Calculated properties

formula, space group, method, remark, result
manganese aluminum antimonide (Mn2AlSb), P2_1, LAK, another spin order may be lower, total spin moment 5.57 μB/formula unit
rubidium ruthenium arsenide (RbRu2As2), I4/mmm, DFT-r2SCAN, -, total magnetic moment 0.00 μB per formula unit
MnNa2GeS4, I-4, DFT-HSE06, -, magnetic moment per formula unit 0.00 μB
magnesium manganese selenide (MgMnSe2), P-4m2, DFT-PBEsol, other calculations of this phase find no net moment, total magnetic moment per formula unit 5.0 μB
calcium iridium fluoride (CaIrF7), C2/m, DFT-PBE, -, magnetic moment per formula unit 0.00 μB
chromium tungsten nitride (Cr2W10N13), P4/mbm, DFT-r2SCAN, -, magnetic moment 0.00 μB per formula unit
RaAu, Fm-3m, DFT-r2SCAN, -, magnetic moment per formula unit 0.00 μB
thorium manganese nitride (Th2MnN3), C2/m, DFT-PBEsol, -, total spin moment 0.00 μB per formula unit